Simulation summary

r2SCAN+rVV10 predicts that CoGd7I12 (P1, No. 1) has an effective density of valence states at 300 K of 1.5e+20 per cm³, a distance to the next valence band of its spin of 0.09 eV and a distance to the valence top of the other spin of 0.55 eV. r²SCAN gives PuLiS2 (R-3m, No. 166) an effective density of valence states at 300 K of 1.4e+19 per cm³, a distance to the next valence band of its spin of 0.61 eV and a distance to the valence top of the other spin of 2.05 eV.